Simulation summary

At the HSE06 level, magnesium hafnate [#161] shows a calculated Eg of 6.93 eV.
At the r2SCAN level, Ba2TmRuO6 [Fm-3m] (at 300 K) shows a cubic anharmonic force as a percentage of the harmonic force at classical thermal displacements of 16, a percentage contribution of four-phonon processes to the scattering of heat-carrying phonons of 13 and a Wigner coherence term as a percentage of total κL of 3.